DFT results

Q: What does DFT-r2SCAN give for Sr4Ti2Sb2O11 (space group I4/m)?
A: The unit-cell volume is 514.5 Å³ and the number of atoms in the cell is 38.

Task: estimate the DFT-HSE06 result for VO2 (space group Pmma).
Answer: unit cell volume 116.8 Å³ and number of formula units Z 4

Task: estimate the r2SCAN+rVV10 result for YVO4 (yttrium orthovanadate) (space group I41/amd).
Answer: volume of the conventional unit cell (Z = 4) 316.6 Å³ and volume per atom 13.19 Å³

Q: What does DFT-r2SCAN give for NbRuSi2 (space group Pnma)?
A: The volume of the unit cell is 685.9 Å³ and the number of atoms in the cell is 48.

Q: What does DFT-r2SCAN give for NbAs (niobium arsenide) (space group I41md)?
A: The cell volume is 140.7 Å³ and the number of formula units Z is 4.

Task: estimate the r2SCAN+rVV10 result for Nb2Ir2GaSb (space group I-42d).
Answer: unit cell volume (24 atoms) 451.3 Å³

Task: estimate the r2SCAN+U result for Li4Ti3V3Sb2O16 (space group P1).
Answer: conventional cell volume (Z = 1) 320.6 Å³

Q: What does MACE-MPA-0 (machine-learned potential) give for NiAgGa2 (space group Amm2)?
A: The volume of the conventional unit cell is 137.1 Å³ and the number of formula units Z is 2.

Task: estimate the DFT-r2SCAN result for ZrGa2 (space group Cmmm).
Answer: unit-cell volume (Z = 4) 212.8 Å³

Task: estimate the DFT (LDA) result for Sc2GaAl2Sb5 (space group Imm2).
Answer: cell volume V 603.9 Å³, number of atoms in the cell 20 and volume per atom 30.19 Å³

Task: estimate the GFN1-xTB (tight binding) result for GaB4N3P2 (space group Imm2).
Answer: conventional cell volume 194.3 Å³ and number of atoms in the cell 20

Task: estimate the DFT (LDA) result for MoV3O8 (space group Cm).
Answer: cell volume V 263.5 Å³, number of formula units Z 2 and volume per atom 10.98 Å³

Q: What does rev-vdW-DF2 give for BiSbSeTe2 (space group Imm2)?
A: The unit cell volume is 640.3 Å³ and the number of atoms in the cell is 20.

Q: What does DFT-r2SCAN give for BeAl3ZrO3(BO3)3 (space group R32)?
A: The unit cell volume (hexagonal axes, Z = 3) is 535.2 Å³ and the volume per atom is 8.920 Å³.

Q: What does DFT-r2SCAN give for NaGeB3 (space group Pa-3)?
A: The unit cell volume (Z = 8) is 488.4 Å³.

Q: What does HISS give for Ti6CSb (space group R-3)?
A: The unit cell volume (hexagonal axes, 24 atoms) is 380.3 Å³.

Task: estimate the HSE12s result for Ti6HfSiC4 (space group P-6m2).
Answer: volume of the conventional unit cell (Z = 1) 151.6 Å³ and volume per atom 12.63 Å³

Q: What does Stillinger-Weber (force field) give for Zn4SeTe3 (space group P-4m2)?
A: The unit cell volume is 215.6 Å³ and the number of formula units Z is 1.

Q: What does AM05 give for LiLaOS (space group P4/nmm)?
A: The volume of the unit cell is 137.8 Å³ and the number of atoms in the cell is 8.

Task: estimate the r2SCAN+U result for CsTl2CeCl6 (space group P21/c).
Answer: volume of the unit cell 722.4 Å³ and number of atoms in the cell 20

Task: estimate the PET-OMAD-S (machine-learned potential) result for NbVInC (space group P-3m1).
Answer: volume of the conventional unit cell (Z = 2) 114.2 Å³

Q: What does PET-OMat-S (machine-learned potential) give for Ti3MoC2As2 (space group P3m1)?
A: The conventional cell volume is 106.3 Å³ and the number of atoms in the cell is 8.

Q: What does SCAN give for GaAlNAs (space group Pmm2)?
A: The unit cell volume (4 atoms) is 63.99 Å³.

Task: estimate the DFT-r2SCAN result for NaCuZrS3 (space group Cmcm).
Answer: unit cell volume (24 atoms) 468.2 Å³

Q: What does PBE+U give for EuIr6Ge4 (space group P-6m2)?
A: The unit-cell volume (11 atoms) is 179.2 Å³.

Q: What does DFT-PBEsol give for KB2BiO6 (space group R-3)?
A: The unit cell volume (hexagonal axes, Z = 3) is 405.6 Å³ and the volume per atom is 13.52 Å³.

Q: What does DFT-r2SCAN give for inverse perovskite Sc3InN?
A: The volume of the conventional unit cell is 88.94 Å³, the number of formula units Z is 1 and the volume per atom is 17.79 Å³.

Task: estimate the DFT (LDA) result for LaPt4Zn2 (space group I4/mmm).
Answer: unit cell volume 233.3 Å³, number of atoms in the cell 14 and volume per atom 16.67 Å³

Task: estimate the MS-PBEl result for Ba2ScMoO6 (space group Fm-3m).
Answer: unit cell volume 558.2 Å³ and number of formula units Z 4

Q: What does DFT-PBEsol give for LaFe12 (space group I4/mmm)?
A: The cell volume (26 atoms) is 323.4 Å³ and the volume per atom is 12.44 Å³.

Task: estimate the DFT-r2SCAN result for CuRuO3 (space group P-1).
Answer: unit cell volume (10 atoms) 109.3 Å³ and volume per atom 10.93 Å³

Task: estimate the PET-OMat-S (machine-learned potential) result for AgCuAl2 (space group Fm-3m).
Answer: unit cell volume (Z = 4) 239.4 Å³